Calculated properties

According to r2SCAN+rVV10, SiC (110) (F$\bar{4}$3m) grown on Si$_{2}$N$_{2}$O (110) has a W$_{sep}$ of 2.32 J/m^2, a shortest nearest-neighbor distance across the interface of 1.48 Å and an interface dipole of 0.111 eV. At the r2SCAN+rVV10 level, P63/mmc Ru(10-11) on P6222 TaGe2(10-11) shows a W$_{sep}$ of 4.87 J/m^2, a shortest nearest-neighbor distance across the interface of 2.45 Å and a work function of Ru minus that of TaGe$_{2}$ of 0.356 eV. According to r2SCAN+rVV10, Ba$_{2}$ZrS$_{4}$ (001) grown on AgIn$_{5}$Se$_{8}$ (001) has a W$_{sep}$ of 0.48 J/m^2, a shortest nearest-neighbor distance across the interface of 2.41 Å and an interface dipole of -0.80 eV. At the r2SCAN+rVV10 level, Pm-3m PrMg(100) on Pm-3m NbRh3(100) shows a W$_{sep}$ of 3.86 J/m^2, a shortest nearest-neighbor distance across the interface of 2.86 Å and a work function of PrMg minus that of NbRh$_{3}$ of -2.04 eV. According to r2SCAN+rVV10, the cubic KBr(100)/cubic Tl2PtCl6(100) interface has a W$_{sep}$ of 0.179 J/m^2, a shortest nearest-neighbor distance across the interface of 3.42 Å and an interface dipole of -0.322 eV. According to r2SCAN+rVV10, Ca-terminated CaTiO$_{3}$ (010) covered by Os (0001) (remark: this method failed a lab check: a work of adhesion's change between two substrates) has a W$_{sep}$ of 1.07 J/m^2, a W$_{ad}$ (capped at 2γ_metal) of 1.07 J/m^2 and an equilibrium contact angle of 135 °. At the r2SCAN+rVV10 level, C2 Ni5Ge3(100) on P4/mbm V3B2(100) shows a W$_{sep}$ of 5.30 J/m^2, a shortest nearest-neighbor distance across the interface of 2.01 Å and a work function of Ni$_{5}$Ge$_{3}$ minus that of V$_{3}$B$_{2}$ of 0.639 eV. At the r2SCAN+rVV10 level, Si$_{3}$Ge (112) [diamond structure (110)] grown on AlInP$_{2}$ (112) [zincblende (110)] shows a W$_{sep}$ of 2.41 J/m^2, a distance between the closest film and substrate atoms of 2.29 Å and an interface dipole of 0.32 eV. At the r2SCAN+rVV10 level, Pt (111) grown on Bi$_{3}$Se$_{4}$ (0001) shows a W$_{sep}$ of 1.87 J/m^2, a shortest nearest-neighbor distance across the interface of 2.45 Å and a work function of Pt minus that of Bi$_{3}$Se$_{4}$ of 1.09 eV. According to r2SCAN+rVV10, HfTe$_{2}$ (0001) grown on hexagonal Co (0001) has a W$_{sep}$ of 1.21 J/m^2, a shortest nearest-neighbor distance across the interface of 2.50 Å and a work function of HfTe$_{2}$ minus that of Co of -0.362 eV. At the r2SCAN+rVV10 level, Ti$_{2}$AlN (0001) grown on ZnSe (111)B, lattice match 2 (remark: this method failed a lab check: work of separation) shows a W$_{sep}$ of 3.25 J/m^2. According to r2SCAN+rVV10, Fm-3m LaS(100) on Fm-3m PbSe(100) (remark: this method failed a lab check: work of separation) has a W$_{sep}$ of 1.11 J/m^2. At the r2SCAN+rVV10 level, Ca$_{2}$Si (001) grown on LiTa$_{3}$O$_{8}$ (110) shows a W$_{sep}$ of 1.43 J/m^2 and a shortest nearest-neighbor distance across the interface of 2.24 Å. At the r2SCAN+rVV10 level, Cmcm YGe3(010) on Pmmn TaNi3(010) shows a W$_{sep}$ of 4.48 J/m^2, a shortest nearest-neighbor distance across the interface of 2.21 Å and a work function of YGe$_{3}$ minus that of TaNi$_{3}$ of 0.167 eV. According to r2SCAN+rVV10, t-HfO$_{2}$ (100) grown on Ba$_{3}$As$_{14}$ (010) has a W$_{sep}$ of 0.62 J/m^2, a shortest nearest-neighbor distance across the interface of 2.64 Å and an interface dipole of -2.29 eV. According to r2SCAN+rVV10, MgO (100) grown on CdZnTe$_{2}$ (001) [zincblende (100)] has a W$_{sep}$ of 0.417 J/m^2, a shortest nearest-neighbor distance across the interface of 1.99 Å and an interface dipole of -1.15 eV. At the r2SCAN+rVV10 level, P213 CoSi(110) on Fd-3m Ca2Ta2O7(110) (remark: this method failed a lab check: work of separation) shows a W$_{sep}$ of 0.88 J/m^2. According to r2SCAN+rVV10, CdSiAs$_{2}$ (110) grown on orthorhombic perovskite BaTiO$_{3}$ (010) has a W$_{sep}$ of 1.19 J/m^2, a shortest nearest-neighbor distance across the interface of 1.69 Å and an interface dipole of 1.66 eV. At the r2SCAN+rVV10 level, Sr$_{2}$Ta$_{2}$O$_{7}$ (010) grown on SrHfO$_{3}$ (001) shows a W$_{sep}$ of 1.19 J/m^2, a shortest nearest-neighbor distance across the interface of 2.37 Å and an interface dipole of -0.01 eV. According to r2SCAN+rVV10, In(101) on KCl(110) (rock salt structure) (remark: this method failed a lab check: a work of adhesion's change between two substrates) has a W$_{sep}$ of 0.31 J/m^2, a W$_{ad}$ (capped at 2γ_metal) of 0.31 J/m^2 and an equilibrium contact angle of 113 °. At the r2SCAN+rVV10 level, LaRh (010) grown on TaNi$_{3}$ (001) shows a W$_{sep}$ of 2.79 J/m^2, a shortest nearest-neighbor distance across the interface of 2.66 Å and a work function of LaRh minus that of TaNi$_{3}$ of -2.09 eV. According to r2SCAN+rVV10, Pnma NiGe(001) on Im-3m Na(110) has a W$_{sep}$ of 1.37 J/m^2, a shortest nearest-neighbor distance across the interface of 2.71 Å and a work function of NiGe minus that of Na of 1.62 eV. According to r2SCAN+rVV10, AlP (110) grown on CuInS$_{2}$ (110) has a W$_{sep}$ of 1.84 J/m^2, a shortest nearest-neighbor distance across the interface of 2.25 Å and an interface dipole of 0.0889 eV. At the r2SCAN+rVV10 level, AlF$_{3}$ (01$\bar{1}$2) covered by Rh (111) (remark: this method failed a lab check: a work of adhesion's change between two substrates) shows a W$_{sep}$ of 0.47 J/m^2, a W$_{ad}$ (capped at 2γ_metal) of 0.47 J/m^2 and an equilibrium contact angle of 146 °. According to r2SCAN+rVV10, Ti$_{2}$GaC (0001) grown on MgO (100) (remark: this method failed a lab check: work of separation) has a W$_{sep}$ of 0.791 J/m^2. At the r2SCAN+rVV10 level, RuP$_{2}$ (001) grown on CuGaS$_{2}$ (101) shows a W$_{sep}$ of 1.51 J/m^2, a shortest nearest-neighbor distance across the interface of 2.26 Å and an interface dipole of 0.0844 eV. According to r2SCAN+rVV10, MnIr (112) grown on PtO$_{2}$ (010) (remark: this method failed a lab check: work of separation) has a W$_{sep}$ of 3.57 J/m^2. At the r2SCAN+rVV10 level, Bi (01$\bar{1}$2) grown on Ba$_{2}$ZrO$_{4}$ (001) (remark: this method failed a lab check: work of separation) shows a W$_{sep}$ of 0.46 J/m^2. At the r2SCAN+rVV10 level, RuSe$_{2}$ (100) grown on cubic SrZrO$_{3}$ (100) shows a W$_{sep}$ of 0.766 J/m^2, a shortest nearest-neighbor distance across the interface of 2.90 Å and an interface dipole of 1.79 eV. According to r2SCAN+rVV10, NaF (100) grown on RuSi (110), lattice match 2 has a W$_{sep}$ of 0.455 J/m^2, a shortest nearest-neighbor distance across the interface of 1.71 Å and an interface dipole of -2.14 eV. According to r2SCAN+rVV10, Cmc21 BaMgF4(010) on P63/mmc WS2(0001) has a W$_{sep}$ of 0.31 J/m^2, a shortest nearest-neighbor distance across the interface of 2.95 Å and an interface dipole of -0.21 eV. At the r2SCAN+rVV10 level, Li$_{2}$CeN$_{2}$ (0001) grown on B$_{6}$As (0001) shows a W$_{sep}$ of 0.74 J/m^2, a shortest nearest-neighbor distance across the interface of 2.43 Å and an interface dipole of -1.95 eV.